{"formula": "La4GaSb(100) surface", "sg": "C2/c, No. 15", "case": "film thickness 4.1 Å", "xc": "r2SCAN+SOC", "work function [eV]": 2.79}
{"formula": "K2UBr2Cl4", "sg": "C2/m, No. 12", "xc": "r2SCAN+U", "mean Bader basin volume (K) [Å³]": 23.4, "mean Bader basin volume (U) [Å³]": 19.1, "mean Bader basin volume (Br) [Å³]": 43.5, "mean Bader basin volume (Cl) [Å³]": 36.0}
{"formula": "Ge(001)/NbSn2 interface", "xc": "DFT-r2SCAN", "interface energy [J/m²]": 0.88}
{"formula": "Ba3Yb2MoO9", "sg": "P-3m1", "xc": "DFT-r2SCAN", "field gradient Vzz (Mo) [×10²¹ V/m²]": 1.42, "field gradient's asymmetry (Mo)": 0.15, "quadrupole coupling size (Mo) [MHz]": 0.755, "highest NQR line (Mo) [MHz]": 0.225}
{"formula": "LaBiCu2O2Se2", "sg": "P4mm, No. 99", "case": "F(Se) center, on the 1b lattice site at 0.5, 0.5, 0.82", "xc": "DFT-HSE06", "transition level above valence band (+1/0) [eV]": 1.01, "transition level below conduction band (+1/0) [eV]": 0.00}
{"formula": "triclinic RuP4", "case": "V(Ru) center, 2i, frac. coords. 0.06 0.63 0.33, growth conditions minimizing the defect's E_form", "xc": "r2SCAN with HSE06 band edges", "remark": "further charges may be stable", "formation energy with Fermi level in mid gap [eV]": 1.71}
{"formula": "Ba2BiSbO6(010) surface", "sg": "C2/m, No. 12", "case": "film thickness 9.0 Å", "xc": "DFT-r2SCAN", "computed band gap [eV]": 1.08}
{"formula": "chalcopyrite BeGeAs2", "xc": "OFR2", "energy of formation [eV/atom]": -0.21}
{"formula": "NbO2", "sg": "P2/c, No. 13", "xc": "r2SCAN + SOC", "remark": "The undoped crystal's own electrons and holes change the coefficient by 10 μV/K or more up to 10²¹ per cm³ at 300 K, up to 10²¹ at 600 K and up to 10²¹ at 900 K, and the second set's often at heavier doping and lower temperature too. Those values, of which some even have their sign reversed, hang on the overlap, and on giving electrons and holes the same relaxation time. r2SCAN can close a real gap", "undoped Seebeck coefficient with scattering by density of states (300 K) [μV/K]": 16, "undoped Seebeck coefficient with scattering by density of states (600 K) [μV/K]": 22, "undoped Seebeck coefficient with scattering by density of states (900 K) [μV/K]": 21}
{"formula": "HfSn2SSe5", "sg": "P3m1, No. 156", "case": "uniaxial strain ε = +0.75% along [1-100]", "xc": "HSE06+D3", "volume [Å³/atom]": 26.0}
{"formula": "Zr2Nb3Ru", "sg": "P6_3/mmc, No. 194", "xc": "DFT-r2SCAN", "energy of formation [eV/atom]": -0.21}
{"formula": "ZrRh2Cu", "sg": "P4/mmm, No. 123", "xc": "phonons alone in r2SCAN, at 300 K", "mean free path of electrons at 300 K in r2SCAN [nm]": 7.8}
{"formula": "C30H44N2O4", "sg": "P-1, No. 2", "xc": "r2SCAN+rVV10", "distance to the next valence band [eV]": 0.61}
{"formula": "K5Na3Br8", "sg": "R-3m, No. 166", "xc": "DFT-HSE06", "computed band gap [eV]": 5.51}
{"formula": "AuScO2", "sg": "R-3m, No. 166", "xc": "DFT-PBEsol", "bulk modulus [GPa]": 150}
{"formula": "TiNb2Ga", "sg": "P4/mmm, No. 123", "xc": "DFT-r2SCAN", "colour CIELAB (L*)": 81, "colour CIELAB (a*)": 2, "colour CIELAB (b*)": 2, "colour CIELAB (C*)": 3}
{"formula": "hexagonal Mg(0001) on rhombohedral RbTmO2(10-14)", "xc": "r2SCAN+rVV10", "remark": "this method failed a lab check: work of separation", "work of separation [J/m²]": 0.586}
{"formula": "F-43m AlSb(100) on I-42m Cu2CdGeTe4(001)", "xc": "r2SCAN+rVV10 with HSE06 band edges", "valence offset (film less substrate) [eV]": 0.488, "conduction offset (film less substrate) [eV]": 1.52}
{"formula": "film of cubic Xe(100) on tetragonal HgCdTe2(001) [zincblende (100)]", "xc": "r2SCAN+rVV10 with HSE06 band edges", "valence offset (film less substrate) [eV]": -2.97, "conduction offset (film less substrate) [eV]": 3.56}
{"formula": "cubic ScF3", "case": "Al(Sc) center, defect formation energy minimized over growth conditions", "xc": "r2SCAN with HSE06 band edges", "formation energy with Fermi level at valence band top (charge +1) [eV]": -1.83, "formation energy with Fermi level at valence band top (charge 0) [eV]": 0.32}
{"formula": "Ba2Zn4GaSi3", "sg": "P-4m2, No. 115", "case": "neutral V(Ba) center, Ba-rich chemical potentials", "xc": "DFT-r2SCAN", "defect formation energy [eV]": 3.68}
{"formula": "Ca2Pd4Al3", "sg": "Cmce, No. 64", "xc": "DFT-r2SCAN", "states at the Fermi level [per eV per atom]": 0.39}
{"formula": "a-Ge9Si14Se77 (at.%)", "xc": "DFT-HSE06", "remark": "a learned potential made the glass", "computed gap without tail states [eV]": 2.595}
{"formula": "davemaoite (CaSiO3)", "sg": "Pm-3m, No. 221", "case": "uniaxial strain ε = -1.5% along [001]", "xc": "PET-OMat-S (machine-learned potential)", "energy relative to the unstrained cell [meV/atom]": 1.730, "uniaxial stress, positive in tension [GPa]": -3.949}